First-principles data

| Crystal | Symmetry | Functional | Result |
|---|---|---|---|
| Rb₆HgSe₄ | P6₃mc | r2SCAN+rVV10 | volume of the unit cell 807.8 Å³; number of formula units Z 2 |
| Na₂Li₂CaBi₂ | R3̄m | HSE06 | volume of the unit cell (hexagonal axes, Z = 3) 557.4 Å³; volume per atom 26.54 Å³ |
| Fe4Pd7Pt | P-1 | r²SCAN | volume of the unit cell 171.0 Å³; number of atoms in the cell 12 |
| HfZrTiGeO₈ | P222 | GGA-PBEsol | volume of the unit cell 123.3 Å³; number of formula units Z 1 |
| trinickel boride | Pnma | r2SCAN+D4 | volume of the unit cell 145.0 Å³; number of atoms in the cell 16 |
| MgZn₂As₂ | P3̄m1 | r2SCAN+rVV10 | volume of the unit cell (5 atoms) 93.90 Å³ |
| Sc₄GeSe₃ | Cmmm | r²SCAN | volume of the unit cell (16 atoms) 330.1 Å³; volume per atom 20.63 Å³ |
| SrCaAuSb | I4̄m2 | r2SCAN+D3(BJ)-ATM | volume of the unit cell 223.6 Å³; number of atoms in the cell 8 |
| Ba₃Co₂Ge₄O₁₄ | C2 | PBE+U | volume of the unit cell (Z = 2) 677.1 Å³; volume per atom 14.72 Å³ |
| Na₃Tb₅Cl₁₈ | P6̄ | r2SCAN+rVV10 | volume of the unit cell (Z = 1) 585.5 Å³ |
| Ni4Mn3Cu | Fmm2 | r²SCAN | volume of the unit cell 384.9 Å³; number of atoms in the cell 32 |
| Na₂GeBr₃Cl | Amm2 | HSE06 | volume of the unit cell 412.6 Å³; number of atoms in the cell 14 |
| Pt3NiGe2Si2 | Pm | GGA-PBEsol | volume of the unit cell (8 atoms) 117.9 Å³ |
| Au₂Zn₈Sn | C2/m | r²SCAN | volume of the unit cell (22 atoms) 374.9 Å³; volume per atom 17.04 Å³ |
| GeSi₆C | R3m | GFN1-xTB (tight binding) | volume of the unit cell (hexagonal axes) 477.0 Å³; number of atoms in the cell 24 |
| Ba₅Zr₂O₉ | P2/c | r²SCAN | volume of the unit cell 565.8 Å³; number of formula units Z 2 |
| SrTa₂SO₅ | Cm | MACE-MPA-0 (machine-learned potential) | volume of the unit cell (Z = 2) 291.8 Å³ |
| Zr₃S₄ | Cmmm | GFN1-xTB (tight binding) | volume of the unit cell 304.4 Å³; number of atoms in the cell 14 |
| BaNiSn₂ | Cmcm | HISS | volume of the unit cell (16 atoms) 411.6 Å³ |
| Pd₂AuSn₂ | P3m1 | HSE06 | volume of the unit cell (Z = 1) 96.93 Å³ |
| nickel tungsten oxide | P2/c | optB86b-vdW | volume of the unit cell 126.7 Å³; number of atoms in the cell 12; volume per atom 10.56 Å³ |
| KBaTa2O6 | Fm-3m | r2SCAN+rVV10 | volume of the unit cell (Z = 4) 524.4 Å³ |
| TiW | I4/mmm | GGA-PBEsol | volume of the unit cell (16 atoms) 252.1 Å³ |
| Cs2Te | Fm-3m | r2SCAN+rVV10 | volume of the unit cell 695.6 Å³; number of atoms in the cell 12 |